First-principles data

formula, space group, case, theory, result
BaAgP3O9, P212121, interstitial H, DD-RSH-CAM, (−/+) CTL above the VBM 5.30 eV; (−/+) CTL below the CBM 2.74 eV
K2HgSnS4, C2, -, r²SCAN+rVV10, electric field gradient Vzz at Sn -12.3 ×10²¹ V/m²; electric field gradient asymmetry η at the tin nucleus 0.24
Rh2Pd2SbAs, P4mm, -, HSE, average DOS within approximately ±0.2 eV of the Fermi level 0.121 states/eV per atom
Tb(SO4)F·H2O, P21/c, -, r²SCAN, average QTAIM atomic volume of Tb 13.4 Å³; average QTAIM atomic volume of H 1.7 Å³; average QTAIM atomic volume of S 3.3 Å³; average QTAIM atomic volume of O 14.3 Å³; average QTAIM atomic volume of F 13.7 Å³